Computed values

Compound, Space group, Functional, Lanthanum 5d density of states at the Fermi energy per eV per lanthanum atom, Lanthanum 4f density of states at the Fermi energy per eV per lanthanum atom, Indium 5s density of states at the Fermi energy per eV per indium atom, Indium 5p density of states at the Fermi energy per eV per indium atom
La₅MgIn₆, Immm, r2SCAN meta-GGA, 0.81, 0.095, 0.038, 0.32